| Compound | Space group | Functional | Result | observed |
|---|---|---|---|---|
| β-brass (CuZn) | Pm-3m | DFT (r2SCAN) | maximum phonon frequency 234 1/cm; arithmetic mean of the phonon frequencies 149 1/cm; Debye characteristic temperature from the first moment of the phonon spectrum 285 K; largest phonon band gap 0 1/cm; E_ZPE 27.6 meV atom⁻¹; c_V(298 K) 0.369 J/(g K) | Debye temperature 299 K |
| beta-ZnP2O6 | - | DFT (r2SCAN) | maximum phonon frequency 1352 1/cm; zone-center wavenumber ν_LO of the highest longitudinal mode 1343 1/cm; arithmetic mean of the phonon frequencies 516 1/cm; Debye characteristic temperature from the first moment of the phonon spectrum 990 K; largest phonon band gap 107 1/cm; E_ZPE 96.0 meV atom⁻¹ | - |
| NaTl2RhF6 | Fm-3m | DFT (r2SCAN) | maximum phonon frequency 549 1/cm; zone-center wavenumber ν_LO of the highest longitudinal mode 549 1/cm; arithmetic mean of the phonon frequencies 215 1/cm; Debye characteristic temperature from the first moment of the phonon spectrum 412 K; largest phonon band gap 204 1/cm; E_ZPE 39.9 meV atom⁻¹ | - |
| C12H8FeN10 | C2/m | r2SCAN+rVV10 | maximum phonon frequency 3240 1/cm; arithmetic mean of the phonon frequencies 981 1/cm; Debye characteristic temperature from the first moment of the phonon spectrum 1882 K; largest phonon band gap 815 1/cm; E_ZPE 182.5 meV atom⁻¹; c_V(298 K) 0.974 J/(g K) | - |
| juangodoyite Na2Cu(CO3)2 | P21/c | DFT (r2SCAN) | maximum phonon frequency 1589 1/cm; zone-center wavenumber ν_LO of the highest longitudinal mode 1589 1/cm; arithmetic mean of the phonon frequencies 513 1/cm; Debye characteristic temperature from the first moment of the phonon spectrum 985 K; largest phonon band gap 254 1/cm; E_ZPE 95.4 meV atom⁻¹ | - |
| Pd2Ga2Al | P-3m1 | DFT (r2SCAN) | maximum phonon frequency 327 1/cm; arithmetic mean of the phonon frequencies 163 1/cm; Debye characteristic temperature from the first moment of the phonon spectrum 312 K; largest phonon band gap 71 1/cm; E_ZPE 30.2 meV atom⁻¹; c_V(298 K) 0.310 J/(g K) | - |
| Li2SiF6 | P321 | DFT (r2SCAN) | maximum phonon frequency 847 1/cm; zone-center wavenumber ν_LO of the highest longitudinal mode 847 1/cm; arithmetic mean of the phonon frequencies 381 1/cm; Debye characteristic temperature from the first moment of the phonon spectrum 730 K; largest phonon band gap 108 1/cm; E_ZPE 70.8 meV atom⁻¹ | - |
| TiTaC2 | P4/mmm | DFT (r2SCAN) | maximum phonon frequency 789 1/cm; arithmetic mean of the phonon frequencies 408 1/cm; Debye characteristic temperature from the first moment of the phonon spectrum 782 K; largest phonon band gap 145 1/cm; E_ZPE 75.9 meV atom⁻¹; c_V(298 K) 0.281 J/(g K) | - |
| CaNi2Si2 | I4/mmm | DFT (r2SCAN) | maximum phonon frequency 359 1/cm; arithmetic mean of the phonon frequencies 233 1/cm; Debye characteristic temperature from the first moment of the phonon spectrum 447 K; largest phonon band gap 72 1/cm; E_ZPE 43.3 meV atom⁻¹; c_V(298 K) 0.520 J/(g K) | - |
| NaAg3HfSe4 | P-43m | r2SCAN+rVV10 | maximum phonon frequency 251 1/cm; zone-center wavenumber ν_LO of the highest longitudinal mode 251 1/cm; arithmetic mean of the phonon frequencies 123 1/cm; Debye characteristic temperature from the first moment of the phonon spectrum 236 K; largest phonon band gap 61 1/cm; E_ZPE 22.9 meV atom⁻¹ | - |
| ZnMnGa4Se8 | P-4 | r2SCAN+rVV10 | maximum phonon frequency 273 1/cm; arithmetic mean of the phonon frequencies 161 1/cm; Debye characteristic temperature from the first moment of the phonon spectrum 308 K; largest phonon band gap 6 1/cm; E_ZPE 29.9 meV atom⁻¹; c_V(298 K) 0.319 J/(g K) | - |
| ErCoC2 | Amm2 | DFT (r2SCAN) | maximum phonon frequency 1332 1/cm; arithmetic mean of the phonon frequencies 406 1/cm; Debye characteristic temperature from the first moment of the phonon spectrum 778 K; largest phonon band gap 650 1/cm; E_ZPE 75.4 meV atom⁻¹; c_V(298 K) 0.292 J/(g K) | - |